DFT results

With r²SCAN+rVV10, we obtain for C₁₀H₁₁NO₂ (space group No. 4) a bulk over shear modulus of 2.08, a longitudinal sound speed of 3.97 km/s, a transverse sound speed of 2.15 km/s, a mean sound speed of 2.40 km/s, a Debye temperature of 349 K and a minimum lattice thermal conductivity of 1.1 W/(m K).

With r²SCAN+rVV10, we obtain for MgB₃O₃(OH)₅·5H₂O (space group No. 2) a bulk over shear modulus of 2.17, a longitudinal sound speed of 6.11 km/s, a transverse sound speed of 3.27 km/s, a mean sound speed of 3.65 km/s, a Debye temperature of 555 K and a minimum lattice thermal conductivity of 1.8 W/(m K).

With r²SCAN, we obtain for Ca2ThSi8O20 (space group I422) a bulk over shear modulus of 2.41, a longitudinal sound speed of 7.63 km/s, a transverse sound speed of 3.94 km/s, a mean sound speed of 4.41 km/s, a Debye temperature of 551 K and a minimum lattice thermal conductivity of 1.5 W/(m K).

Calculations on Sr2PdPtGa4 (space group Amm2) with r²SCAN (remark: metallic, and in good metals electrons carry most of the heat) yield a bulk over shear modulus of 2.25, a longitudinal sound speed of 3.66 km/s, a transverse sound speed of 1.93 km/s, a mean sound speed of 2.16 km/s, a Debye temperature of 231 K and a minimum lattice thermal conductivity of 0.54 W/(m K).

With r²SCAN+rVV10, we obtain for C₆H₈N₄O₂ (space group No. 14) a bulk over shear modulus of 1.58, a longitudinal sound speed of 5.45 km/s, a transverse sound speed of 3.19 km/s, a mean sound speed of 3.54 km/s, a Debye temperature of 533 K and a minimum lattice thermal conductivity of 1.7 W/(m K).

Calculations on Al2 Cu2 Ni1 Pd1 Zr2 (space group No. 115) with r²SCAN (remark: metallic, and in good metals electrons carry most of the heat) yield a bulk over shear modulus of 3.58, a longitudinal sound speed of 5.37 km/s, a transverse sound speed of 2.42 km/s, a mean sound speed of 2.73 km/s, a Debye temperature of 329 K and a minimum lattice thermal conductivity of 0.93 W/(m K).

Calculations on B6 Ga3 Ni20 (space group No. 225) with r²SCAN (remark: metallic, and in good metals electrons carry most of the heat) yield a bulk over shear modulus of 2.67, a longitudinal sound speed of 6.46 km/s, a transverse sound speed of 3.23 km/s, a mean sound speed of 3.62 km/s, a Debye temperature of 506 K and a minimum lattice thermal conductivity of 1.6 W/(m K).

Calculations on Ti3Cu4Sn2 (space group P-62m) with r²SCAN (remark: metallic, and in good metals electrons carry most of the heat) yield a bulk over shear modulus of 2.19, a longitudinal sound speed of 5.30 km/s, a transverse sound speed of 2.82 km/s, a mean sound speed of 3.15 km/s, a Debye temperature of 374 K and a minimum lattice thermal conductivity of 0.96 W/(m K).

Calculations on P4 Pd2 Sr3 Zn2 (space group No. 164) with r²SCAN (remark: metallic, and in good metals electrons carry most of the heat) yield a bulk over shear modulus of 1.88, a longitudinal sound speed of 5.04 km/s, a transverse sound speed of 2.81 km/s, a mean sound speed of 3.13 km/s, a Debye temperature of 336 K and a minimum lattice thermal conductivity of 0.77 W/(m K).

With r²SCAN, we obtain for C1 Co1 Dy1 (space group No. 131) (remark: metallic, and in good metals electrons carry most of the heat) a bulk over shear modulus of 2.05, a longitudinal sound speed of 5.18 km/s, a transverse sound speed of 2.82 km/s, a mean sound speed of 3.14 km/s, a Debye temperature of 378 K and a minimum lattice thermal conductivity of 0.98 W/(m K).

Calculations on Al1 Cu2 Te4 Zn1 (space group No. 121) with r²SCAN+rVV10 (remark: metallic, and in good metals electrons carry most of the heat) yield a bulk over shear modulus of 3.11, a longitudinal sound speed of 3.81 km/s, a transverse sound speed of 1.81 km/s, a mean sound speed of 2.04 km/s, a Debye temperature of 203 K and a minimum lattice thermal conductivity of 0.46 W/(m K).

With r²SCAN, we obtain for Heusler LuPd2In (space group Fm-3m) (remark: metallic, and in good metals electrons carry most of the heat) a bulk over shear modulus of 3.00, a longitudinal sound speed of 3.98 km/s, a transverse sound speed of 1.91 km/s, a mean sound speed of 2.15 km/s, a Debye temperature of 242 K and a minimum lattice thermal conductivity of 0.62 W/(m K).

With r²SCAN, we obtain for Cr1 Mo4 W4 (space group No. 69) (remark: metallic, and in good metals electrons carry most of the heat) a bulk over shear modulus of 2.09, a longitudinal sound speed of 5.82 km/s, a transverse sound speed of 3.14 km/s, a mean sound speed of 3.51 km/s, a Debye temperature of 420 K and a minimum lattice thermal conductivity of 1.1 W/(m K).

With r²SCAN+rVV10, we obtain for Te1 Y3 Zn1 (space group No. 12) (remark: metallic, and in good metals electrons carry most of the heat) a bulk over shear modulus of 1.73, a longitudinal sound speed of 4.36 km/s, a transverse sound speed of 2.49 km/s, a mean sound speed of 2.77 km/s, a Debye temperature of 275 K and a minimum lattice thermal conductivity of 0.58 W/(m K).

With r²SCAN, we obtain for Mn1 Sb2 Zr6 (space group No. 189) (remark: metallic, and in good metals electrons carry most of the heat) a bulk over shear modulus of 1.88, a longitudinal sound speed of 5.07 km/s, a transverse sound speed of 2.83 km/s, a mean sound speed of 3.15 km/s, a Debye temperature of 336 K and a minimum lattice thermal conductivity of 0.76 W/(m K).

With r²SCAN+U, we obtain for Ca1 Cu3 Ni4 O12 (space group No. 204) (remark: metallic, and in good metals electrons carry most of the heat) a bulk over shear modulus of 2.02, a longitudinal sound speed of 7.33 km/s, a transverse sound speed of 4.00 km/s, a mean sound speed of 4.46 km/s, a Debye temperature of 635 K and a minimum lattice thermal conductivity of 1.9 W/(m K).

With r²SCAN, we obtain for V4IrGaC2 (space group P-6m2) (remark: metallic, and in good metals electrons carry most of the heat) a bulk over shear modulus of 1.53, a longitudinal sound speed of 7.09 km/s, a transverse sound speed of 4.20 km/s, a mean sound speed of 4.65 km/s, a Debye temperature of 612 K and a minimum lattice thermal conductivity of 1.7 W/(m K).

Calculations on Ag1 Au1 Sb1 (space group No. 216) with r²SCAN (remark: metallic, and in good metals electrons carry most of the heat) yield a bulk over shear modulus of 9.40, a longitudinal sound speed of 3.12 km/s, a transverse sound speed of 0.95 km/s, a mean sound speed of 1.09 km/s, a Debye temperature of 114 K and a minimum lattice thermal conductivity of 0.35 W/(m K).

Calculations on Ag3 C1 N3 O6 S1 (space group No. 2) with r²SCAN yield a bulk over shear modulus of 4.62, a longitudinal sound speed of 3.12 km/s, a transverse sound speed of 1.28 km/s, a mean sound speed of 1.45 km/s, a Debye temperature of 179 K and a minimum lattice thermal conductivity of 0.55 W/(m K).

With r²SCAN, we obtain for Mn5 Si1 (space group No. 65) (remark: metallic, and in good metals electrons carry most of the heat) a bulk over shear modulus of 1.37, a longitudinal sound speed of 5.34 km/s, a transverse sound speed of 3.25 km/s, a mean sound speed of 3.59 km/s, a Debye temperature of 453 K and a minimum lattice thermal conductivity of 1.2 W/(m K).

With r²SCAN+rVV10, we obtain for Cu1 Te2 Y1 (space group No. 156) a bulk over shear modulus of 2.14, a longitudinal sound speed of 3.90 km/s, a transverse sound speed of 2.09 km/s, a mean sound speed of 2.34 km/s, a Debye temperature of 230 K and a minimum lattice thermal conductivity of 0.49 W/(m K).

With r²SCAN, we obtain for Al2 Pd3 Pt4 (space group No. 12) (remark: metallic, and in good metals electrons carry most of the heat) a bulk over shear modulus of 4.02, a longitudinal sound speed of 4.48 km/s, a transverse sound speed of 1.93 km/s, a mean sound speed of 2.19 km/s, a Debye temperature of 265 K and a minimum lattice thermal conductivity of 0.77 W/(m K).

Calculations on Ga1 Mg1 Ni1 Pd1 (space group No. 216) with r²SCAN (remark: metallic, and in good metals electrons carry most of the heat) yield a bulk over shear modulus of 4.20, a longitudinal sound speed of 4.78 km/s, a transverse sound speed of 2.03 km/s, a mean sound speed of 2.30 km/s, a Debye temperature of 285 K and a minimum lattice thermal conductivity of 0.86 W/(m K).

Calculations on Ca2NbO3N (space group Cmc21) with r²SCAN yield a bulk over shear modulus of 2.22, a longitudinal sound speed of 6.75 km/s, a transverse sound speed of 3.58 km/s, a mean sound speed of 4.00 km/s, a Debye temperature of 493 K and a minimum lattice thermal conductivity of 1.3 W/(m K).